formula	space group	functional	result
LaTa5N4	P63/mmc	DFT-r2SCAN	unit cell volume 266.2 Å³; number of atoms in the cell 20; volume per atom 13.31 Å³
Sr3SiS	Pm-3m	CAM-B3LYP	unit cell volume (Z = 1) 173.6 Å³; volume per atom 34.72 Å³
hexagonal CuNi2Ti	P63/mmc, hexagonal	DFT-r2SCAN	unit cell volume (8 atoms) 96.56 Å³
tetragonal GaKMg2S4	I-42m, tetragonal	DFT (LDA)	unit cell volume (Z = 2) 350.7 Å³
hexagonal SiTa	P-6m2, hexagonal	DFT-r2SCAN	unit cell volume 31.74 Å³; number of formula units Z 1
monoclinic As8Fe2MnPd	P2/m, monoclinic	DFT-PBE	unit cell volume 195.6 Å³; number of atoms in the cell 12; volume per atom 16.30 Å³
trigonal Cl6Hf2Rb	P-31m, trigonal	DFT-HSE06	unit cell volume 262.6 Å³; number of atoms in the cell 9
orthorhombic Hf2S8TiZr	C222, orthorhombic	PET-OMAD-S (machine-learned potential)	unit cell volume 517.9 Å³; number of formula units Z 2
rhombohedral NaO6SbSr3	R-3c, rhombohedral	DFT-r2SCAN	unit cell volume (hexagonal axes) 959.6 Å³; number of formula units Z 6; volume per atom 14.54 Å³
cubic AuPtScZn	F-43m, cubic	PET-OMat-S (machine-learned potential)	unit cell volume 273.0 Å³; number of formula units Z 4
tetragonal BCo2ScSi	I4mm, tetragonal	DFT-r2SCAN	unit cell volume 116.0 Å³; number of atoms in the cell 10
hexagonal CdInLa	P-62m, hexagonal	DFT-r2SCAN	unit cell volume (9 atoms) 251.5 Å³
rhombohedral Bi2Ir2Te3	R-3m, rhombohedral	r2SCAN+D4	unit cell volume (hexagonal axes) 554.0 Å³; number of formula units Z 3; volume per atom 26.38 Å³
orthorhombic GaN3Sc2	Immm, orthorhombic	PET-OMat-S (machine-learned potential)	unit cell volume 132.4 Å³; number of atoms in the cell 12
orthorhombic GeSc2Ti	Cmcm, orthorhombic	DFT-r2SCAN	unit cell volume (Z = 4) 310.4 Å³
Mg2SnGeO6	R3	MACE-MPA-0 (machine-learned potential)	unit cell volume (hexagonal axes) 320.6 Å³; number of atoms in the cell 30